Calculated properties

At the r²SCAN level, BiCr2Te6 [#162] (spins alternating (0001) planes) shows a N(E) within ~0.4 eV of EF of 0.352 states/eV per atom and a max. atomic spin moment ms of 2.932 Bohr magnetons.

According to HSE, an O vacancy (V_O) in bismuth selenite [#14] (site 4e at 0.06 0.05 0.43) (remark: further charges may be stable) has a transition level ε(2+/+) measured from the VBM of 1.35 eV, a transition level ε(2+/+) measured down from the CBM of 3.43 eV, a transition level ε(+/0) measured from the VBM of 2.23 eV and a donor ionization energy (+/0) of 2.55 eV.